DFT results

## Cd5Zn3S4Se4 [Cm]
DFT-r2SCAN results
unit-cell volume: 792.9 Å³
number of atoms in the cell: 32

## Cs8Au8OsI15Br8 [Cm]
r2SCAN+rVV10 results
conventional cell volume (80 atoms): 3110 Å³
volume per atom: 38.88 Å³

## Ta2Mo2C3 [C2/m]
DFT-r2SCAN results
unit-cell volume: 166.7 Å³
number of atoms in the cell: 14

## CrCo3 [Pm-3m]
DFT-r2SCAN results
remark: doubtful
cell volume (Z = 1): 43.32 Å³
volume per atom: 10.83 Å³

## YbAgGa2 [Pnma]
DFT-r2SCAN results
cell volume V (Z = 4): 306.6 Å³

## Mg2ScPd2 [C2/m]
DFT-r2SCAN results
volume of the conventional unit cell (Z = 2): 176.1 Å³
volume per atom: 17.61 Å³

## KMgLaMoO6 [F-43m]
DFT-r2SCAN results
volume of the unit cell (Z = 4): 489.1 Å³

## Ba2CaZr3O9 [P-3m1]
DFT-PBEsol results
cell volume V: 215.0 Å³
number of atoms in the cell: 15

## Ti2CuGe2 [C2/m]
DFT-r2SCAN results
unit-cell volume (Z = 4): 302.2 Å³
volume per atom: 15.11 Å³

## MgCu3Zn2 [P4/mmm]
DFT-r2SCAN results
conventional cell volume (Z = 1): 80.04 Å³
volume per atom: 13.34 Å³

## Bi3SbS6 [P2_1]
r2SCAN+rVV10 results
unit cell volume: 511.6 Å³
number of atoms in the cell: 20

## CoNiSi2Bi2 [R3m]
MACE-MPA-0 (machine-learned potential) results
unit cell volume (hexagonal axes): 334.6 Å³
number of atoms in the cell: 18

## GaBr3 [P2_1/c]
DFT (LDA) results
unit-cell volume (Z = 4): 462.4 Å³
volume per atom: 28.90 Å³

## RuGe2Al6 [P-62m]
DFT-r2SCAN results
cell volume V: 147.7 Å³
number of atoms in the cell: 9

## CdHgS2 [P-4m2]
PBE+D3 results
unit-cell volume: 100.2 Å³
number of atoms in the cell: 4
volume per atom: 25.06 Å³

## C4H10BClN2O [P-1]
r2SCAN+rVV10 results
unit cell volume: 359.5 Å³
number of formula units Z: 2